Calculated properties

| Compound | Symmetry | Theory | Remark | Result |
|---|---|---|---|---|
| Ti2CrRu | P4/mmm | DFT-r2SCAN | - | unit cell volume (Z = 1) 57.96 Å³ |
| UBi2O6 | P-3m1 | PET-MAD-S 1.6+D3(BJ) (machine-learned potential) | - | cell volume (Z = 1) 123.6 Å³ |
| InSn2Se3 | Immm | r2SCAN+rVV10 | - | cell volume (12 atoms) 314.0 Å³ |
| HfPd2Cu | Pmmn | DFT-PBEsol | - | unit cell volume 119.7 Å³; number of formula units Z 2; volume per atom 14.96 Å³ |
| MnAuBr6 | C2/m | r2SCAN+U+rVV10 | - | volume of the unit cell (16 atoms) 480.2 Å³ |
| cubic boron arsenide | - | SevenNet-l3i5 (machine-learned potential) | - | volume of the unit cell (Z = 4) 112.0 Å³ |
| FeSi-type AuBe | - | TPSS | - | unit-cell volume (Z = 4) 103.4 Å³ |
| In6S2Se3Te4 | Cm | PBE+D3 | - | unit cell volume 908.2 Å³; number of formula units Z 2 |
| Au2CoSn | P-6m2 | DFT-PBEsol | not the ground state | unit-cell volume (4 atoms) 77.39 Å³ |
| Ca2MnIrO6 | P2_1/m | r2SCAN+U | - | cell volume (20 atoms) 227.6 Å³ |
| CuZr2Sb3 | P-4m2 | r2SCAN+SOC | - | cell volume V (6 atoms) 133.1 Å³ |
| Co5Ge | Amm2 | HISS | doubtful: the cell isn't fully relaxed | unit cell volume 155.4 Å³; number of atoms in the cell 12 |
| VGe2Sb | R3m | DFT (LDA) | - | unit cell volume (hexagonal axes) 225.3 Å³; number of atoms in the cell 12; volume per atom 18.77 Å³ |
| Mg3Sc3Pt2 | P-62m | DFT-PBEsol | - | unit cell volume (Z = 1) 159.8 Å³ |
| TiIrAs | P-62m | DFT-r2SCAN | - | volume of the conventional unit cell (9 atoms) 137.0 Å³ |
| Ti2NiPd5 | I4/mmm | r2SCAN+rVV10 | - | cell volume V (16 atoms) 225.5 Å³; volume per atom 14.09 Å³ |